{"formula": "CaCo2Ge2", "sg": "I4/mmm", "xc": "PBEsol", "conventional cell volume (10 atoms) [Å³]": 156.4, "volume per atom [Å³]": 15.64}
{"formula": "Sr2AgGa3", "sg": "Pmm2", "xc": "r2SCAN", "conventional cell volume [Å³]": 155.6, "number of formula units Z": 1}
{"formula": "HfSn4S8Se2", "sg": "C2/m", "xc": "r2SCAN+D3(BJ)", "volume of the conventional unit cell [Å³]": 710.0, "number of formula units Z": 2}
{"formula": "CsVSSe2", "sg": "P-1", "xc": "HSE06", "unit cell volume [Å³]": 307.7, "number of atoms in the cell": 10, "volume per atom [Å³]": 30.77}
{"formula": "diamond cubic Si", "sg": "Fd-3m", "xc": "LDA", "cell volume [Å³]": 159.9, "number of atoms in the cell": 8}
{"formula": "Cu2HgGeTe3S", "sg": "Cm", "xc": "r2SCAN+rVV10", "unit cell volume [Å³]": 413.6, "number of atoms in the cell": 16, "volume per atom [Å³]": 25.85}
{"formula": "alpha-AgGaO2", "sg": "R-3m", "xc": "r2SCAN", "unit-cell volume (hexagonal axes) [Å³]": 144.4, "number of formula units Z": 3}
{"formula": "Sm2TlTe", "sg": "Fm-3m", "xc": "HSE06", "conventional cell volume (16 atoms) [Å³]": 458.7}
{"formula": "K2ZnSn2Se6", "sg": "P4/ncc", "xc": "HSE06", "unit-cell volume [Å³]": 1395, "number of atoms in the cell": 44}
{"formula": "Sr2GeSiN4", "sg": "I-4", "xc": "optB88-vdW", "unit cell volume [Å³]": 225.5, "number of formula units Z": 2}
{"formula": "MgTi(PO4)2", "sg": "C2/m", "xc": "r2SCAN", "cell volume [Å³]": 263.8, "number of atoms in the cell": 24}
{"formula": "Cu3AgP4Se4", "sg": "Pm", "xc": "PET-OMat-S (machine-learned potential)", "unit cell volume (12 atoms) [Å³]": 247.8}
{"formula": "CaPt2Al5", "sg": "Immm", "xc": "r2SCAN", "unit cell volume [Å³]": 292.0, "number of formula units Z": 2}
{"formula": "Zr3Ti2Fe2Pd4Sn5", "sg": "P42/nmc", "xc": "r2SCAN", "conventional cell volume [Å³]": 625.0, "number of formula units Z": 2, "volume per atom [Å³]": 19.53}
{"formula": "NaLi3F4", "sg": "Pm-3m", "xc": "PBE", "volume of the conventional unit cell (8 atoms) [Å³]": 80.26}
{"formula": "Ni3P", "sg": "I-4", "xc": "r2SCAN+rVV10", "unit cell volume [Å³]": 337.3, "number of formula units Z": 8}
{"formula": "A15 Mo3Si", "sg": "Pm-3n", "xc": "PBEsol", "unit cell volume (8 atoms) [Å³]": 115.0}
{"formula": "WMoTe4", "sg": "P-6m2", "xc": "PBEsol+D3(BJ)", "unit cell volume [Å³]": 136.6, "number of formula units Z": 1}
{"formula": "Pb2SSe", "sg": "R-3m", "xc": "SevenNet-0 (machine-learned potential)", "unit cell volume (hexagonal axes) [Å³]": 342.9, "number of atoms in the cell": 12}
{"formula": "Pt2Pd5", "sg": "C2/m", "xc": "r2SCAN", "volume of the unit cell (14 atoms) [Å³]": 209.9}
{"formula": "Cs3MnO2(SeO3)", "sg": "P-1", "xc": "PBE+U", "volume of the conventional unit cell [Å³]": 501.8, "number of atoms in the cell": 20}
{"formula": "beta-PbO2", "sg": "P42/mnm", "xc": "r2SCAN+rVV10", "cell volume (Z = 2) [Å³]": 83.76}
{"formula": "CrFe4Co", "sg": "F-43m", "xc": "r2SCAN", "cell volume V (24 atoms) [Å³]": 299.7}
{"formula": "NbV3Te8", "sg": "R-3m", "xc": "r2SCAN+D3(BJ)", "cell volume V (hexagonal axes) [Å³]": 962.8, "number of formula units Z": 3, "volume per atom [Å³]": 26.74}
{"formula": "CaB2S4", "sg": "I-4", "xc": "r2SCAN", "cell volume V (14 atoms) [Å³]": 249.9, "volume per atom [Å³]": 17.85}
{"formula": "BaZrGe2", "sg": "Pmn21", "xc": "PBEsol", "conventional cell volume [Å³]": 193.1, "number of atoms in the cell": 8}
{"formula": "BaGa2B2O7", "sg": "R32", "xc": "PBEsol", "unit cell volume (hexagonal axes) [Å³]": 559.9, "number of formula units Z": 3}
{"formula": "Ga4P", "sg": "P-43m", "xc": "rev-vdW-DF2", "unit cell volume [Å³]": 103.3, "number of atoms in the cell": 5, "volume per atom [Å³]": 20.67}
{"formula": "PbSb", "sg": "P-6m2", "xc": "SevenNet-0 (machine-learned potential)", "conventional cell volume (Z = 1) [Å³]": 59.74}
{"formula": "AgBr", "sg": "Cmcm", "xc": "rev-vdW-DF2", "unit-cell volume (8 atoms) [Å³]": 182.2}
{"formula": "NaAuHfTe3", "sg": "P21/m", "xc": "r2SCAN", "volume of the unit cell [Å³]": 337.2, "number of atoms in the cell": 12}
{"formula": "In2V2O7", "sg": "P-1", "xc": "r2SCAN+U", "cell volume (Z = 2) [Å³]": 293.7}